Computed values

Compound	Symmetry	Functional	Result
cubic ZrCoZnAl	F4̄3m	r2SCAN	Im ε_inter at ħω = 0.5 eV 43; Im ε_inter at ħω = 0.75 eV 21; Im ε_inter at ħω = 1 eV 25; Im ε_inter at ħω = 1.25 eV 40; Im ε_inter at ħω = 1.5 eV 36; Im ε_inter at ħω = 2 eV 21
monoclinic Ba₂AgAuZn	P2₁/m	r2SCAN	Im ε_inter at ħω = 3 eV 5.2; Im ε_inter at ħω = 5 eV 3.9
tetragonal Ca₂Ag₃ZnGa₄	P4̄m2	r2SCAN	Im ε_inter at ħω = 3 eV 6.0; Im ε_inter at ħω = 5 eV 4.3
hexagonal Sc₂O₂Te	P6₃/mmc	r2SCAN	Im ε_inter at ħω = 0.5 eV 0.00; Im ε_inter at ħω = 0.75 eV 0.01; Im ε_inter at ħω = 1 eV 0.23; Im ε_inter at ħω = 1.25 eV 1.0; Im ε_inter at ħω = 1.5 eV 3.1; Im ε_inter at ħω = 2 eV 3.7
monoclinic Pd₄BiAs	P2₁/m	r2SCAN	Im ε_inter at ħω = 0.5 eV 91; Im ε_inter at ħω = 0.75 eV 56; Im ε_inter at ħω = 1 eV 39; Im ε_inter at ħω = 1.25 eV 28; Im ε_inter at ħω = 1.5 eV 23; Im ε_inter at ħω = 2 eV 19
tetragonal ZrPd₂Al₅	I4/mmm	r2SCAN	Im ε_inter at ħω = 0.5 eV 24; Im ε_inter at ħω = 0.75 eV 20; Im ε_inter at ħω = 1 eV 26; Im ε_inter at ħω = 1.25 eV 28; Im ε_inter at ħω = 1.5 eV 28; Im ε_inter at ħω = 2 eV 27
cubic MnCoCuZn	F4̄3m	r2SCAN	Im ε_inter at ħω = 3 eV 12; Im ε_inter at ħω = 5 eV 6.2
rhombohedral Sc₃MgAu₄	R3̄m	r2SCAN	Im ε_inter at ħω = 3 eV 7.5; Im ε_inter at ħω = 5 eV 8.2
orthorhombic YAgSi₂	Cmcm	r2SCAN	Im ε_inter at ħω = 0.5 eV 44; Im ε_inter at ħω = 0.75 eV 35; Im ε_inter at ħω = 1 eV 41; Im ε_inter at ħω = 1.25 eV 34; Im ε_inter at ħω = 1.5 eV 23; Im ε_inter at ħω = 2 eV 19
Sb3As	R-3m	r2SCAN+rVV10	Im ε_inter at ħω = 3 eV 2.2; Im ε_inter at ħω = 5 eV 0.86
orthorhombic Nb₂Pt₃	Immm	r2SCAN	Im ε_inter at ħω = 0.5 eV 50; Im ε_inter at ħω = 0.75 eV 36; Im ε_inter at ħω = 1 eV 35; Im ε_inter at ħω = 1.25 eV 28; Im ε_inter at ħω = 1.5 eV 25; Im ε_inter at ħω = 2 eV 21
rhombohedral ordered SrMg₁.₅Zn₀.₅	R3̄m	r2SCAN	Im ε_inter at ħω = 0.5 eV 73; Im ε_inter at ħω = 0.75 eV 55; Im ε_inter at ħω = 1 eV 34; Im ε_inter at ħω = 1.25 eV 21; Im ε_inter at ħω = 1.5 eV 15; Im ε_inter at ħω = 2 eV 6.2